According to r2SCAN with HSE06 band edges, interstitial Be (Be$_{i}$) in wurtzite-derived beryllium silicon nitride (in the growth that favours it most) (remark: further charges may be stable) has an E$_{f}$(q = +2, E$_{F}$ = E$_{VBM}$) of -2.45 eV, an E$_{f}$(q = +1, E$_{F}$ = E$_{VBM}$) of 1.59 eV and an E$_{f}$(q = 0, E$_{F}$ = E$_{VBM}$) of 6.21 eV.
At the DFT-r2SCAN level, hexagonal LaTa$_{3}$O$_{6}$ in P6$_{3}$22 (temperature: 300) shows a r2SCAN BTE lattice thermal conductivity along c at room temperature of 7.98 W m⁻¹ K⁻¹.
At the DFT-r2SCAN level, monoclinic Ti$_{6}$Ir$_{5}$Ge in C2/m shows a ρλ figure of merit along the worst transport axis of 37.0 ×10⁻¹⁶ Ω m².
According to r2SCAN+rVV10, a-Ge$_{0.31}$Sb$_{0.31}$Se$_{0.38}$ (remark: a learned potential made the glass) has a mass density (ρ) of 5.194 g/cm^3, a Young's modulus of 28.551 GPa, a mean coordination number of 2.973, an average bond length d$_{avg}$ of 2.594 Å and a ΔE$_{form}$ of -0.050 eV/atom.